Computed values

- Gd3Lu13O24 [#5]: r²SCAN and HSE06 maximum longitudinal piezoelectric coefficient e33* 0.08 C/m2, maximum d33 over all directions 0.4 pC/N, maximum piezoelectric strain constant in shear 0.8 pC/N, hydrostatic piezoelectric strain coefficient (magnitude) 0.2 pC/N, maximum longitudinal piezoelectric voltage coefficient g33* 3.7 mV m/N, maximum k_t² 0.0 %
- cobalt(III) phosphate (CoPO4) [#63]: r²SCAN+U shifted to the HSE06 gap refractive index along the a axis at 589 nm 2.03, refractive index nb at 589 nm 2.64, RI at 589 nm (along c) 2.10
- Mg2Si [Pnma], Cd substituting for Mg (13-fold site), 1 in 32: r²SCAN+SOC (remark: doubtful: it includes the strain energy of another functional's geometry) substitution energy 0.7 eV
- TiRhIrGa [F-43m]: DFT (r2SCAN) volume magnetization μ0M 0.18 T, spin polarization at the Fermi level 36 %
- monoclinic GaTe [C2/m], Br on Te's site, site 4i at 0.04 0 0.33: hybrid DFT (HSE06) (+1/-1) transition level above the valence band 1.17 eV, (+1/-1) transition level below the conduction band 0.51 eV
- Sr3Pt2Ge4 [#12]: DFT (r2SCAN) real permittivity ε′ at 633 nm -0.73, ε2 at 633 nm 12
- Cd2TeSe [#115], Te_Cd center, in the growth that favours it most: r²SCAN+rVV10 with HSE06 band edges (remark: further charges may be stable) formation energy E_f of the defect with charge +2 for a Fermi level at the top of the valence band 0.85 eV, formation energy E_f of the defect with charge +1 for a Fermi level at the top of the valence band 0.99 eV, formation energy E_f of the defect with charge 0 for a Fermi level at the top of the valence band 1.49 eV
- cubic perovskite SrTcO3, j: 0.4, double counting: following, bands: pbesol, kelvin: 600: PBEsol+DMFT at 600 K with J = 0.4 eV DMFT magnetic-ion character of the band-edge states (lesser of the two edge values, 0 if there is no gap or a broad band defines it) 0.00 %
- Cu5SiSb [P4/mmm]: DFT (r2SCAN) hyperbolic spectral bandwidth Δ(ħω) 0.00 eV, mean ε2 over 800–2500 nm (interband only, no Drude term) 14
- KAl(BH4)4 [#70], valence-band holes: HSE06+SOC Seebeck coefficient α for a doping density of 1e+18/cm³ at 300 K 704 μV K⁻¹, Seebeck coefficient α for a doping density of 1e+19/cm³ at 300 K 505 μV K⁻¹, Seebeck coefficient α for a doping density of 1e+20/cm³ at 300 K 308 μV K⁻¹, Seebeck coefficient α for a doping density of 1e+21/cm³ at 300 K 122 μV K⁻¹
- La3RuSn [#11]: DFT-PBEsol (remark: without LO-TO splitting) highest-frequency Γ mode without LO–TO splitting 166 cm⁻¹
- gamma-glycine (C2H5O2N): r²SCAN+rVV10 shifted to the HSE06 gap long-wavelength index of refraction 1.61, ε_inf 2.59, real refractive index (589 nm) 1.62, optical birefringence (λ → ∞) 0.005, Δn at 589 nm 0.007, Abbe number Vd 66
- TlF(100) [Pbcm]/SnWO4(010) [Pnna] heterostructure: r²SCAN+rVV10 with HSE06 band edges valence band lineup (TlF measured from SnWO4) -0.839 eV, conduction band lineup (TlF measured from SnWO4) 0.878 eV
- NbGeO4 [#65], +2% biaxial strain in the (001) plane: SCAN density of states within about 0.2 eV of the Fermi energy 0.237 states/eV per atom
- indium monofluoride (InF) [#176]: r²SCAN+rVV10 energy separation ΔE to the next valence band 0.93 eV
- SrY4Te6 [#63]: r²SCAN+rVV10 computed Eg 0.0 eV
- Y2ZrN2S2 [C2/m]: r²SCAN+rVV10 density 4.65 g/cc, E_compound − E_competing phases 18 meV atom⁻¹, cohesive energy 6.52 eV/atom
- TaRh [#123]: DFT (LDA) (remark: doubtful: it includes the strain energy of another functional's geometry) formation energy from the elements -0.5 eV/atom
- AgHg2AlS4 (100) [#121], 8.6 Å film: hybrid DFT (HSE06) average distance from each atom to its closest neighbor 2.318 Å, slab thickness between the outermost nuclei 8.866 Å, smallest interatomic separation 2.222 Å
- Ba2Mn2TiSi2O9(PO4) [P-1]: r²SCAN+U formation energy from the elements -3.0 eV/atom
- Pd7Se2(100) [P2_1/c] deposited on PtF4(010) [Fdd2]: r²SCAN+rVV10 with HSE06 band edges (remark: this method failed a lab check: a barrier's change between two metals on one substrate) ΦBn 0.991 eV, ΦBp 2.31 eV
- U4Co4ZnAl [#83]: DFT (r2SCAN) volume 17 A^3/atom
- LaPt2(111) [Fd-3m]/ZnO2H2(010) [P2_12_12_1]: r²SCAN+rVV10 minimum interfacial distance 2.43 Å, potential step due to the interface dipole -0.83 eV
- Bi2FeTiO6 [#6]: r²SCAN+U shifted to the HSE06 gap 589 nm refractive index along an indicatrix axis inclined at 12° to a 2.42, refractive index nb at 589 nm 2.48, principal refractive index at 589 nm (axis inclined 13° to c) 2.50
- BaTc/amorphous HfO2: DFT (r2SCAN) (remark: a learned potential made the glass) vacuum WF of the gate electrode with the dielectric removed 2.296 eV, unrelaxed work of separation 2.070 J/m2
- MnFe2 [#63], +1.2% biaxial strain in the (100) plane: MEAM (force field) lowest optical phonon frequency at Γ (imaginary shown as negative) 81.09 cm⁻¹
- Al4PAs3 (11-20) [#156], 7.9 Å film: WC (remark: doubtful: it includes the strain energy of another functional's geometry) E_surf 0.7 J/m2
- lutetium carbodiimide (Lu2(CN2)3) [#155]: DFT (r2SCAN) elastic constant C11 91.8 GPa, elastic constant C12 56.7 GPa, elastic constant C13 86.2 GPa, elastic constant C33 309 GPa, elastic constant C44 28.3 GPa, elastic constant C14 -1.6 GPa
- Mn2FeSn [F-43m]: hybrid DFT (HSE06) formation energy from the elements 0.2 eV/atom
- CdZn3TeSe3 [#6]: rSCAN computed Eg 1.2 eV
- HfAu4 [#62]: DFT (r2SCAN) distance between nearest gold atoms 2.80 Å, shortest Hf–Au distance 2.86 Å
- Ir(100) [Fm-3m] deposited on BaSrTi2O6(110) [I4mm] [perovskite (100)]: r²SCAN+rVV10 with HSE06 band edges (remark: this method failed a lab check: a barrier's change between two metals on one substrate) ΦBn 0.528 eV, ΦBp 2.78 eV